DFT results

compound, symmetry, system, functional, remark, result
Ba1 O5 Pd1 Y2, P4/mbm, negative charge carriers (e⁻), r2SCAN + SOC, -, peak relaxation-time-normalized power factor at 300 K 17 ×10¹⁰ W/(m K² s); peak relaxation-time-normalized power factor at 600 K 21 ×10¹⁰ W/(m K² s); peak relaxation-time-normalized power factor at 900 K 19 ×10¹⁰ W/(m K² s)
calcite-type ScBO3, -, negative charge carriers (e⁻), HSE06 + SOC, -, peak relaxation-time-normalized power factor at 300 K 14 ×10¹⁰ W/(m K² s); peak relaxation-time-normalized power factor at 600 K 36 ×10¹⁰ W/(m K² s); peak relaxation-time-normalized power factor at 900 K 55 ×10¹⁰ W/(m K² s)
N2 W1, Fd-3m, holes, HSE06 + SOC, -, peak relaxation-time-normalized power factor at 300 K 40 ×10¹⁰ W/(m K² s); peak relaxation-time-normalized power factor at 600 K 69 ×10¹⁰ W/(m K² s); peak relaxation-time-normalized power factor at 900 K 87 ×10¹⁰ W/(m K² s)
Se5 Sr6 Te1, C2/m, negative charge carriers (e⁻), HSE06 + SOC, -, peak relaxation-time-normalized power factor at 300 K 10 ×10¹⁰ W/(m K² s); peak relaxation-time-normalized power factor at 600 K 27 ×10¹⁰ W/(m K² s); peak relaxation-time-normalized power factor at 900 K 45 ×10¹⁰ W/(m K² s)
ordered AlSb0.75As0.25, P-43m, holes, r2SCAN + SOC, "The undoped crystal's own electrons and holes change the coefficient by 10 μV/K or more up to 10¹⁸ per cm³ at 900 K, and the second set's often at heavier doping and lower temperature too. Those values hang on the gap, and on giving electrons and holes the same relaxation time. r2SCAN usually makes a gap too narrow. HSE06 gives these bands a gap of 1.23 eV", peak relaxation-time-normalized power factor at 300 K 5.7 ×10¹⁰ W/(m K² s); peak relaxation-time-normalized power factor at 600 K 20 ×10¹⁰ W/(m K² s); peak relaxation-time-normalized power factor at 900 K 43 ×10¹⁰ W/(m K² s)
Mg3NF3, Pm-3m, electrons, HSE06 + SOC, -, peak relaxation-time-normalized power factor at 300 K 2.6 ×10¹⁰ W/(m K² s); peak relaxation-time-normalized power factor at 600 K 7.4 ×10¹⁰ W/(m K² s); peak relaxation-time-normalized power factor at 900 K 13 ×10¹⁰ W/(m K² s)
In1 O6 Sr2 Ta1, Fm-3m, negative charge carriers (e⁻), r2SCAN + SOC, -, peak relaxation-time-normalized power factor at 300 K 16 ×10¹⁰ W/(m K² s); peak relaxation-time-normalized power factor at 600 K 32 ×10¹⁰ W/(m K² s); peak relaxation-time-normalized power factor at 900 K 37 ×10¹⁰ W/(m K² s)
Sr(ClO4)2·4H2O, P-1, holes, r2SCAN + SOC, "The holes are so heavy that they may hop rather than move in bands, which the calculation assumes", peak relaxation-time-normalized power factor at 300 K 2.9 ×10¹⁰ W/(m K² s); peak relaxation-time-normalized power factor at 600 K 3.3 ×10¹⁰ W/(m K² s); peak relaxation-time-normalized power factor at 900 K 3.2 ×10¹⁰ W/(m K² s)
Y4Zr3O12, P-1, holes, HSE06 + SOC, -, peak relaxation-time-normalized power factor at 300 K 15 ×10¹⁰ W/(m K² s); peak relaxation-time-normalized power factor at 600 K 19 ×10¹⁰ W/(m K² s); peak relaxation-time-normalized power factor at 900 K 19 ×10¹⁰ W/(m K² s)
Ag1 S4 Sc1 Sn1, Imma, negative charge carriers (e⁻), r2SCAN + SOC, "The undoped crystal's own electrons and holes change the coefficient by 10 μV/K or more up to 10¹⁸ per cm³ at 600 K and up to 10¹⁹ at 900 K, and the second set's often at heavier doping and lower temperature too. Those values hang on the gap, and on giving electrons and holes the same relaxation time. r2SCAN usually makes a gap too narrow. HSE06 gives these bands a gap of 0.92 eV", "(PF/τ)_max (300 K, abs(S) ≥ 100 μV/K) 1.8 ×10¹⁰ W/(m K² s); (PF/τ)_max (600 K, abs(S) ≥ 100 μV/K) 4.9 ×10¹⁰ W/(m K² s)"
monoclinic GaTe, -, holes, r2SCAN + SOC, -, peak relaxation-time-normalized power factor at 300 K 6.4 ×10¹⁰ W/(m K² s); peak relaxation-time-normalized power factor at 600 K 13 ×10¹⁰ W/(m K² s); peak relaxation-time-normalized power factor at 900 K 20 ×10¹⁰ W/(m K² s)
As2 Ge3 P1, C2/m, holes, r2SCAN + SOC, "The undoped crystal's own electrons and holes change the coefficient by 10 μV/K or more up to 10¹⁸ per cm³ at 600 K and up to 10¹⁹ at 900 K, and the second set's often at heavier doping and lower temperature too. Those values hang on the gap, and on giving electrons and holes the same relaxation time. r2SCAN usually makes a gap too narrow. HSE06 gives these bands a gap of 0.98 eV", peak relaxation-time-normalized power factor at 300 K 7.3 ×10¹⁰ W/(m K² s); peak relaxation-time-normalized power factor at 600 K 16 ×10¹⁰ W/(m K² s); peak relaxation-time-normalized power factor at 900 K 22 ×10¹⁰ W/(m K² s)
Ba3 Ca1 O6 Pd1, R-3c, negative charge carriers (e⁻), r2SCAN + SOC, "The electrons are so heavy that they may hop rather than move in bands, which the calculation assumes", peak relaxation-time-normalized power factor at 300 K 12 ×10¹⁰ W/(m K² s); peak relaxation-time-normalized power factor at 600 K 13 ×10¹⁰ W/(m K² s); peak relaxation-time-normalized power factor at 900 K 11 ×10¹⁰ W/(m K² s)
Bi1 In3 S4, Cc, holes, r2SCAN + SOC, "The undoped crystal's own electrons and holes change the coefficient by 10 μV/K or more up to 10¹⁸ per cm³ at 600 K and up to 10¹⁹ at 900 K, and the second set's often at heavier doping and lower temperature too. Those values, of which some even have their sign reversed, hang on the gap, and on giving electrons and holes the same relaxation time. r2SCAN usually makes a gap too narrow. HSE06 gives these bands a gap of 1.05 eV", peak relaxation-time-normalized power factor at 300 K 6.1 ×10¹⁰ W/(m K² s); peak relaxation-time-normalized power factor at 600 K 9.3 ×10¹⁰ W/(m K² s); peak relaxation-time-normalized power factor at 900 K 9.5 ×10¹⁰ W/(m K² s)
chalcopyrite AgGaSe2, -, negative charge carriers (e⁻), HSE06 + SOC, -, peak relaxation-time-normalized power factor at 300 K 1.4 ×10¹⁰ W/(m K² s); peak relaxation-time-normalized power factor at 600 K 3.7 ×10¹⁰ W/(m K² s); peak relaxation-time-normalized power factor at 900 K 6.7 ×10¹⁰ W/(m K² s)
Cd1 Sb4 Sn2 Zn1, I-4, holes, r2SCAN + SOC, "The undoped crystal's own electrons and holes change the coefficient by 10 μV/K or more up to 10¹⁹ per cm³ at 300 K, up to 10¹⁹ at 600 K and up to 10²⁰ at 900 K, and the second set's often at heavier doping and lower temperature too. Those values, of which some even have their sign reversed, hang on the gap, and on giving electrons and holes the same relaxation time. r2SCAN usually makes a gap too narrow", "(PF/τ)_max (300 K, abs(S) ≥ 100 μV/K) 3.5 ×10¹⁰ W/(m K² s); (PF/τ)_max (600 K, abs(S) ≥ 100 μV/K) 13 ×10¹⁰ W/(m K² s); (PF/τ)_max (900 K, abs(S) ≥ 100 μV/K) 32 ×10¹⁰ W/(m K² s)"
TeO2, Ima2, holes, HSE06 + SOC, -, peak relaxation-time-normalized power factor at 300 K 14 ×10¹⁰ W/(m K² s); peak relaxation-time-normalized power factor at 600 K 28 ×10¹⁰ W/(m K² s); peak relaxation-time-normalized power factor at 900 K 36 ×10¹⁰ W/(m K² s)
cotunnite-type CaH2, -, negative charge carriers (e⁻), HSE06 + SOC, -, peak relaxation-time-normalized power factor at 300 K 14 ×10¹⁰ W/(m K² s); peak relaxation-time-normalized power factor at 600 K 39 ×10¹⁰ W/(m K² s); peak relaxation-time-normalized power factor at 900 K 66 ×10¹⁰ W/(m K² s)
Al2 Se1 Si1, I-42d, holes, HSE06 + SOC, -, peak relaxation-time-normalized power factor at 300 K 29 ×10¹⁰ W/(m K² s); peak relaxation-time-normalized power factor at 600 K 65 ×10¹⁰ W/(m K² s); peak relaxation-time-normalized power factor at 900 K 89 ×10¹⁰ W/(m K² s)
ordered Mg0.5Hg0.5Se, Cm, negative charge carriers (e⁻), r2SCAN + SOC, -, peak relaxation-time-normalized power factor at 300 K 1.4 ×10¹⁰ W/(m K² s); peak relaxation-time-normalized power factor at 600 K 3.9 ×10¹⁰ W/(m K² s); peak relaxation-time-normalized power factor at 900 K 7.0 ×10¹⁰ W/(m K² s)
6-MnP4, P-1, holes, r2SCAN + SOC, "The undoped crystal's own electrons and holes change the coefficient by 10 μV/K or more up to 10¹⁸ per cm³ at 600 K and up to 10¹⁹ at 900 K, and the second set's often at heavier doping and lower temperature too. Those values hang on the gap, and on giving electrons and holes the same relaxation time. r2SCAN usually makes a gap too narrow", peak relaxation-time-normalized power factor at 300 K 7.7 ×10¹⁰ W/(m K² s); peak relaxation-time-normalized power factor at 600 K 20 ×10¹⁰ W/(m K² s); peak relaxation-time-normalized power factor at 900 K 31 ×10¹⁰ W/(m K² s)
Ce1 Li2 N2, P-3m1, negative charge carriers (e⁻), r2SCAN + SOC, "The undoped crystal's own electrons and holes change the coefficient by 10 μV/K or more up to 10¹⁹ per cm³ at 900 K, and the second set's often at heavier doping and lower temperature too. Those values hang on the gap, and on giving electrons and holes the same relaxation time. r2SCAN usually makes a gap too narrow. HSE06 gives these bands a gap of 2.68 eV; The electrons are so heavy that they may hop rather than move in bands, which the calculation assumes", peak relaxation-time-normalized power factor at 300 K 10 ×10¹⁰ W/(m K² s); peak relaxation-time-normalized power factor at 600 K 11 ×10¹⁰ W/(m K² s); peak relaxation-time-normalized power factor at 900 K 9.3 ×10¹⁰ W/(m K² s)
Na1 S2 Tm1, R-3m, holes, r2SCAN + SOC, -, "(PF/τ)_max (300 K, abs(S) ≥ 100 μV/K) 10 ×10¹⁰ W/(m K² s)"
Ge1 Ru1 Se1, Pmn21, holes, HSE06 + SOC, -, peak relaxation-time-normalized power factor at 300 K 37 ×10¹⁰ W/(m K² s); peak relaxation-time-normalized power factor at 600 K 96 ×10¹⁰ W/(m K² s); peak relaxation-time-normalized power factor at 900 K 130 ×10¹⁰ W/(m K² s)
Bi1 In2 S4, Imma, negative charge carriers (e⁻), r2SCAN + SOC, "The undoped crystal's own electrons and holes change the coefficient by 10 μV/K or more up to 10²¹ per cm³ at 300 K, up to 10²¹ at 600 K and up to 10²¹ at 900 K, and the second set's often at heavier doping and lower temperature too. Those values hang on the overlap, and on giving electrons and holes the same relaxation time. r2SCAN can close a real gap. HSE06 gives these bands no gap", peak relaxation-time-normalized power factor at 300 K 0.16 ×10¹⁰ W/(m K² s); peak relaxation-time-normalized power factor at 600 K 0.67 ×10¹⁰ W/(m K² s); peak relaxation-time-normalized power factor at 900 K 1.6 ×10¹⁰ W/(m K² s)
MgBeS2, I-42d, electrons, r2SCAN + SOC, -, peak relaxation-time-normalized power factor at 300 K 3.6 ×10¹⁰ W/(m K² s); peak relaxation-time-normalized power factor at 600 K 14 ×10¹⁰ W/(m K² s); peak relaxation-time-normalized power factor at 900 K 30 ×10¹⁰ W/(m K² s)
chalcopyrite CaGeN2, -, negative charge carriers (e⁻), r2SCAN + SOC, -, peak relaxation-time-normalized power factor at 300 K 2.3 ×10¹⁰ W/(m K² s); peak relaxation-time-normalized power factor at 600 K 6.4 ×10¹⁰ W/(m K² s); peak relaxation-time-normalized power factor at 900 K 11 ×10¹⁰ W/(m K² s)
SrLa2O4, Fd-3m, electrons, r2SCAN + SOC, -, "(PF/τ)_max (300 K, abs(S) ≥ 100 μV/K) 5.8 ×10¹⁰ W/(m K² s)"
Na2 O2, P-62m, holes, HSE06 + SOC, -, peak relaxation-time-normalized power factor at 300 K 15 ×10¹⁰ W/(m K² s); peak relaxation-time-normalized power factor at 600 K 30 ×10¹⁰ W/(m K² s); peak relaxation-time-normalized power factor at 900 K 38 ×10¹⁰ W/(m K² s)
B14 Cl2 Li10 O25, F23, negative charge carriers (e⁻), r2SCAN + SOC, -, peak relaxation-time-normalized power factor at 300 K 3.6 ×10¹⁰ W/(m K² s); peak relaxation-time-normalized power factor at 600 K 4.4 ×10¹⁰ W/(m K² s); peak relaxation-time-normalized power factor at 900 K 3.7 ×10¹⁰ W/(m K² s)
Ba3 O7 Sn2, Cmmm, negative charge carriers (e⁻), r2SCAN + SOC, -, peak relaxation-time-normalized power factor at 300 K 2.4 ×10¹⁰ W/(m K² s); peak relaxation-time-normalized power factor at 600 K 6.5 ×10¹⁰ W/(m K² s); peak relaxation-time-normalized power factor at 900 K 11 ×10¹⁰ W/(m K² s)
In2 Te5, C2/m, negative charge carriers (e⁻), HSE06 + SOC, -, peak relaxation-time-normalized power factor at 300 K 6.1 ×10¹⁰ W/(m K² s); peak relaxation-time-normalized power factor at 600 K 18 ×10¹⁰ W/(m K² s); peak relaxation-time-normalized power factor at 900 K 33 ×10¹⁰ W/(m K² s)